Simulation summary

Q: What does HSE give for BaMgO6SrTe (F-43m, No. 216)?
A: The total magnetic moment per formula unit is 0.00 μB.

Q: What does DFT-LDA give for Pb2S6TiV (Pmm2, No. 25) (remark: another spin order may be lower)?
A: The magnetic moment per formula unit is 0.90 μB.

Q: What does r²SCAN give for caesium hexachloroantimonate (R-3, No. 148)?
A: The total spin moment is 0.00 μB/formula unit.

Q: What does r2SCAN+rVV10 give for BeI3In (Pmma, No. 51)?
A: The total spin moment is 0.00 μB per formula unit.